Calculated properties

r2SCAN predicts that FeCoPt₃ (space group P2₁/m, monoclinic) has an E_above_hull of 53 meV per atom, an energy of cohesion of 5.51 eV/atom, a DOS at the Fermi level of 0.41 per eV per atom, an unrenormalized Sommerfeld coefficient γ0 of 4.80 mJ/(mol K²), a theoretical density of 16.62 g/cm³ and an E_form (SOC) of -0.205 eV/atom.

r²SCAN+rVV10 predicts that BaRuSb2 (space group Cmcm) has an E_above_hull of 86 meV per atom, an energy of cohesion of 4.27 eV/atom, a DOS at the Fermi level of 0.58 per eV per atom, an unrenormalized Sommerfeld coefficient γ0 of 5.44 mJ/(mol K²), a theoretical density of 7.39 g/cm³ and an E_form (SOC) of -0.639 eV/atom.

PET-MAD corrected by r²SCAN, by thermodynamic integration predicts that Nb2MoSi2 (space group P4/mbm) has a melting point of 1990 K, an enthalpy of fusion from a DFT-corrected potential of 157.0 kJ/mol and a ΔV_fus/V (interatomic potential with DFT correction) of 4.6 %.

r2SCAN gives Ti₅TaRh₄ (space group P4/mmm, tetragonal) an E_above_hull of 40 meV per atom, an energy of cohesion of 5.97 eV/atom, a DOS at the Fermi level of 0.92 per eV per atom, an unrenormalized Sommerfeld coefficient γ0 of 21.6 mJ/(mol K²), a theoretical density of 9.06 g/cm³ and an E_form (SOC) of -0.656 eV/atom.

r2SCAN predicts that Co₄Si₃Ge₅ (space group P-43m, cubic) has a mean linear expansion coefficient α at 300 K of 11.82 ×10⁻⁶ K⁻¹, a Grüneisen parameter at 300 K of 1.929, a heat capacity Cp at 300 K of 281.0 J/(mol K) and a S at 298.15 K of 330.4 J/(mol K).

r²SCAN+rVV10 predicts that HgBi2 (space group P-3m1) has a Cv (T = 50 K) of 57.0 J/(mol K), a Cv (T = 100 K) of 69.3 J/(mol K), a Cv (T = 200 K) of 73.5 J/(mol K), a Cv (T = 298 K) of 74.1 J/(mol K), a Cv (T = 600 K) of 74.7 J/(mol K) and a Cv (T = 1000 K) of 74.7 J/(mol K).

r2SCAN gives Pd₃Bi₂As₂ (space group P2₁/c, monoclinic) an E_above_hull of 91 meV per atom, an energy of cohesion of 3.46 eV/atom, a DOS at the Fermi level of 0.50 per eV per atom, an unrenormalized Sommerfeld coefficient γ0 of 8.19 mJ/(mol K²), a theoretical density of 9.77 g/cm³ and an E_form (SOC) of -0.204 eV/atom.

r2SCAN gives Ba2Au3Ge (space group Pmm2) an E_above_hull of 46 meV per atom, an energy of cohesion of 3.78 eV/atom, a DOS at the Fermi level of 0.49 per eV per atom, an unrenormalized Sommerfeld coefficient γ0 of 6.84 mJ/(mol K²), a theoretical density of 9.21 g/cm³ and an E_form (SOC) of -0.740 eV/atom.

PBEsol+DMFT predicts that a CoPt₂Al₄(0001) slab (space group R-3m, rhombohedral) (13.5 Å film) has an electronic specific heat coefficient Cel/T of 2.751 mJ/(mol K²).

PBEsol+DMFT predicts that FeB-type MnB (+2% biaxial strain in the (100) plane) has an electronic specific heat coefficient Cel/T of 24.98 mJ/(mol K²). As measured, unstrained MnB (Pnma) has a Sommerfeld coefficient of 5.48 mJ/(mol K²).

r2SCAN predicts that ZrMnFeP₂ (space group I-4m2, tetragonal) has an E_above_hull of 173 meV per atom, an energy of cohesion of 4.84 eV/atom, a DOS at the Fermi level of 0.53 per eV per atom, an unrenormalized Sommerfeld coefficient γ0 of 6.25 mJ/(mol K²) and a theoretical density of 6.81 g/cm³.

PBEsol+DMFT gives Pb₂CrO₄ (space group I4/mmm, tetragonal) (on the lattice of Ba2CrO4) an electronic specific heat coefficient Cel/T of 107.80 mJ/(mol K²).